{"compound": "TiV5C6", "space_group": "C2/m", "method": "r²SCAN", "conventional cell volume [Å³]": 217.9, "number of atoms in the cell": 24}
{"compound": "RuRh", "space_group": "C2/m", "method": "PBE", "volume of the conventional unit cell (Z = 4) [Å³]": 111.5, "volume per atom [Å³]": 13.93}
{"compound": "KLuO2", "space_group": "R3m", "method": "PET-OMat-S (machine-learned potential)", "unit cell volume (hexagonal axes) [Å³]": 186.7, "number of atoms in the cell": 12}
{"compound": "Sn3As2Se6", "space_group": "P-3", "method": "HISS", "volume of the conventional unit cell [Å³]": 312.2, "number of atoms in the cell": 11, "volume per atom [Å³]": 28.38}
{"compound": "Ag7In4Ga", "space_group": "C2/m", "method": "r²SCAN", "conventional cell volume [Å³]": 471.4, "number of formula units Z": 2}
{"compound": "B1 CsH", "method": "r²SCAN", "volume of the conventional unit cell (Z = 4) [Å³]": 260.3, "volume per atom [Å³]": 32.54}
{"compound": "Fe2AlSi", "space_group": "P4/mmm", "method": "r²SCAN", "conventional cell volume (Z = 1) [Å³]": 43.05, "volume per atom [Å³]": 10.76}
{"compound": "TiPdGe", "space_group": "F-43m", "method": "LDA", "unit cell volume [Å³]": 198.3, "number of atoms in the cell": 12}
{"compound": "Hf4Zr2AlAs2", "space_group": "Amm2", "method": "MS-B86bl", "volume of the unit cell [Å³]": 354.2, "number of atoms in the cell": 18, "volume per atom [Å³]": 19.68}
{"compound": "SrCaAu2Ga2", "space_group": "P-3m1", "method": "r²SCAN", "unit cell volume (6 atoms) [Å³]": 139.1}
{"compound": "CaTi2SnO6", "space_group": "Fm-3m", "method": "SevenNet-l3i5 (machine-learned potential)", "cell volume (40 atoms) [Å³]": 481.0}
{"compound": "Hf4WSi5", "space_group": "R-3m", "method": "r²SCAN", "unit-cell volume (hexagonal axes) [Å³]": 549.4, "number of atoms in the cell": 30}
{"compound": "MgTlCl3", "space_group": "Pm-3m", "method": "TPSS", "cell volume V (Z = 1) [Å³]": 124.6}
{"compound": "IrCuAl2", "space_group": "Fm-3m", "method": "PBEsol", "volume of the unit cell (16 atoms) [Å³]": 212.2}
{"compound": "ScNbN2", "space_group": "P63/mmc", "method": "r²SCAN", "conventional cell volume [Å³]": 86.40, "number of formula units Z": 2}
{"compound": "rock-salt NaF", "space_group": "Fm-3m", "method": "LDA", "cell volume [Å³]": 92.52, "number of atoms in the cell": 8}
{"compound": "Sc3HfAg4", "space_group": "P4/mmm", "method": "BLYP", "unit cell volume (Z = 1) [Å³]": 168.2, "volume per atom [Å³]": 21.03}
{"compound": "MgSe", "space_group": "P63mc", "method": "PBEsol+D3(BJ)", "cell volume (20 atoms) [Å³]": 517.8}
{"compound": "IrCo", "space_group": "R-3m", "method": "PBEsol", "cell volume (hexagonal axes) [Å³]": 74.65, "number of atoms in the cell": 6}
{"compound": "CrRh4RuAl2", "space_group": "P4/mmm", "method": "LDA", "unit cell volume [Å³]": 104.3, "number of formula units Z": 1}
{"compound": "ScYAlN3", "space_group": "P3m1", "method": "LDA", "cell volume [Å³]": 66.02, "number of atoms in the cell": 6, "volume per atom [Å³]": 11.00}
{"compound": "ZnGeN2", "space_group": "P3m1", "method": "PBE", "volume of the conventional unit cell [Å³]": 47.93, "number of formula units Z": 1, "volume per atom [Å³]": 11.98}
{"compound": "scheelite-type YVO4", "method": "rSCAN", "unit cell volume (24 atoms) [Å³]": 282.4}
{"compound": "Ag2CdSiTe3S", "space_group": "Cm", "method": "r²SCAN", "unit-cell volume (16 atoms) [Å³]": 463.0}
{"compound": "CeRhIn", "space_group": "P-62m", "method": "PBE", "conventional cell volume (9 atoms) [Å³]": 199.7}
{"compound": "In4Sb2Te3", "space_group": "Imm2", "method": "r²SCAN+rVV10", "volume of the unit cell (18 atoms) [Å³]": 645.5}
{"compound": "ZnGa2O2", "space_group": "P21/c", "method": "r²SCAN", "cell volume (Z = 16) [Å³]": 1154}
{"compound": "D022 NbAl3", "space_group": "I4/mmm", "method": "PBEsol", "cell volume V (8 atoms) [Å³]": 125.3}
{"compound": "Na3TaSeS3", "space_group": "Cm", "method": "PBEsol", "cell volume (16 atoms) [Å³]": 460.8}
{"compound": "BaLa2ZrO6", "space_group": "P21/c", "method": "PBEsol", "unit-cell volume [Å³]": 335.6, "number of formula units Z": 2}
{"compound": "NdRu2Ge2", "space_group": "I4/mmm", "method": "MACE-MPA-0 (machine-learned potential)", "volume of the conventional unit cell (Z = 2) [Å³]": 188.5}
{"compound": "Mg2Co3CuO6", "space_group": "Pm", "method": "PBEsol", "remark": "not the ground state", "unit-cell volume [Å³]": 110.5, "number of formula units Z": 1, "volume per atom [Å³]": 9.210}